At the HSE06+SOC level, Ba2ZrS4 (I4/mmm) shows an intrinsic Seebeck coefficient along the a axis at 900 K of -688 uV/K and a Seebeck tensor component S_cc at 900 K without doping of 1033 uV/K. At the r2SCAN+SOC level, lanthanum silver oxysulfide (P4/nmm) shows an intrinsic Seebeck coefficient along the a axis at 900 K of -364 uV/K and a Seebeck tensor component S_cc at 900 K without doping of -640 uV/K.